DFT results

| Compound | Space group | Case | Method | Remark | ε(0) |
|---|---|---|---|---|---|
| CdMgSSe | R3m | +1.5% biaxial strain in the (0001) plane, other dimensions held | DFT (PBEsol) | doubtful | 8.9 |
| LiVSe3 | Cm | - | DFT (PBEsol) | doubtful | 12.8 |
| Ag2VO2(PO4) (silver vanadium phosphorus oxide) | C2/m | - | r2SCAN meta-GGA | has imaginary modes | 17.4 |
| Cs2BaCd2Se4 | C2/m | - | r2SCAN meta-GGA | - | 9.8 |
| MgInGaO4 | R3m | - | r2SCAN meta-GGA | - | 9.4 |
| CoSnTa2O8 | P-421m | - | r2SCAN+U, with HSE06's ε∞ | - | 25.5 |
| SrTeSe2 | Pm | - | r2SCAN and r2SCAN+rVV10 | - | 28.2 |
| double perovskite Sm2CoMnO6 | - | - | r2SCAN+U and HSE06 | - | 17.7 |
| AgIn3P2Te2 | P-4m2 | - | r2SCAN and r2SCAN+rVV10 | - | 12.9 |
| Sc2TiSnO7 | Cm | - | r2SCAN meta-GGA | - | 11.6 |
| CaTiIrAl | F-43m | - | N12 | doubtful | 46.7 |